formula	symmetry	functional	result
NaSbO2	C2/c	derived from HSE06, and from the study of doping limits (r²SCAN, against HSE06's band edges)	separation of the n-type and p-type Fermi-level pinning energies 1.23 eV
C6H4AgNO2	P2_1/c	r²SCAN+rVV10	electron effective mass m* 2.70 m0